Computed values

Cu2InCrO4 [P-3m1] was studied in r2SCAN+U, where its electron mass (in the ab plane) equals 0.48 m_e and its electron mass (along c) equals 0.82 m_e.
Within r2SCAN+U, MnWO4 [C2/c] is found to have an electron mass (along b) of 3.2 m_e, an electron mass (at 3° from c) of 3.8 m_e and an electron mass (at 3° from the normal to the bc plane) of 14 m_e.